N2STi2 [I4/mmm] | PET-OMAD-S (machine-learned potential) | cell volume V: 163.1 Å³ | number of atoms in the cell: 10 | volume per atom: 16.31 Å³
Co2RuV [P4/mmm] | TM | volume of the unit cell: 46.21 Å³ | number of atoms in the cell: 4
Al9LaNi2 [P6/mmm] | r2SCAN meta-GGA | cell volume V (Z = 1): 206.2 Å³ | volume per atom: 17.18 Å³
CsErSe3Zn [Cmcm] | rVV10 | cell volume: 722.9 Å³ | number of atoms in the cell: 24
Ge2NiPt3 [Pmc2_1] | SOGGA (remark: doubtful: it relaxed to a cell whose proportions differ from the given one's by over 8%) | unit-cell volume: 172.9 Å³ | number of atoms in the cell: 12
LiNbO3 [C2/m] | r2SCAN meta-GGA | unit-cell volume (20 atoms): 241.4 Å³
KPt3AlSi [P-6m2] | DFT (PBE) | unit cell volume (6 atoms): 109.6 Å³
sodium diselenide [P-62m] | r2SCAN meta-GGA | unit cell volume: 301.8 Å³ | number of atoms in the cell: 12 | volume per atom: 25.15 Å³
Au2Pb5Tb [P4/mmm] | r2SCAN meta-GGA | unit cell volume (Z = 1): 218.6 Å³
Ga8Pb3 [Immm] | PET-OMat-S (machine-learned potential) | conventional cell volume (Z = 2): 513.7 Å³
NbS8Ta2Ti [Pmm2] | HSE06+D3(BJ) (remark: doubtful: the cell isn't fully relaxed) | cell volume: 220.6 Å³ | number of formula units Z: 1 | volume per atom: 18.38 Å³
AsSb2Te3Y6 [C2/m] | r2SCAN+rVV10 | unit cell volume (Z = 2): 683.8 Å³
Cu2GaO4Sc [P-3m1] | DFT (PBE) | unit cell volume: 98.38 Å³ | number of formula units Z: 1 | volume per atom: 12.30 Å³
As3Cr3La [P2_1/m] | r2SCAN+rVV10 | volume of the unit cell: 265.9 Å³ | number of atoms in the cell: 14
CoF6K2Na [Immm] | r2SCAN+U | unit cell volume (20 atoms): 280.2 Å³ | volume per atom: 14.01 Å³
Li2SrTiO4 [I-42m] | r2SCANh | unit cell volume (Z = 2): 191.0 Å³ | volume per atom: 11.94 Å³
lacunar spinel GaMo4S8 [F-43m] | CHGNet 0.3.0 (machine-learned potential) | volume of the unit cell (52 atoms): 947.9 Å³
FK3O4Se [I4/mcm] | r2SCAN meta-GGA | unit-cell volume (36 atoms): 606.1 Å³
CsCl-type cesium auride | r2SCAN meta-GGA | conventional cell volume: 78.10 Å³ | number of formula units Z: 1
InN4ScY2 [P2/m] | DFT (PBEsol) | cell volume V: 104.7 Å³ | number of atoms in the cell: 8
IrNiSi [F-43m] | DFT (PBEsol) | cell volume: 166.0 Å³ | number of formula units Z: 4
Al4TaW [Cmmm] | DFT (PBE) | volume of the unit cell (12 atoms): 190.9 Å³
NiO8P2Ti [C2/m] | r2SCAN+U | unit cell volume (Z = 2): 259.2 Å³
CuTlF4 [R-3m] | DFT (PBEsol) | volume of the conventional unit cell (hexagonal axes, 18 atoms): 232.3 Å³
Cd3S3TeZn [Pm] | MACE-MPA-0+D3(BJ) (machine-learned potential) | unit cell volume: 207.3 Å³ | number of formula units Z: 1
AsGaLa2Pd2 [Imm2] | DFT (PBEsol) | unit-cell volume (Z = 2): 268.0 Å³
diamond-cubic germanium [Fd-3m] | LAK | cell volume (8 atoms): 194.0 Å³
F6ScV [R-3] | r2SCAN+U | unit cell volume (hexagonal axes): 337.2 Å³ | number of formula units Z: 3 | volume per atom: 14.05 Å³
Pb3Zr2S7 [I4/mmm] | SevenNet-0 (machine-learned potential) | volume of the unit cell (Z = 2): 607.6 Å³
CsCu4Se3 [P4/mmm] | DFT-LDA | volume of the conventional unit cell: 155.7 Å³ | number of atoms in the cell: 8
Mg2ScSbN4 [Pmn21] | SevenNet-l3i5+D3(BJ) (machine-learned potential) | cell volume V: 216.8 Å³ | number of formula units Z: 2
CdZn4O5 [Cmc21] | r2SCAN meta-GGA | cell volume: 504.0 Å³ | number of formula units Z: 4 | volume per atom: 12.60 Å³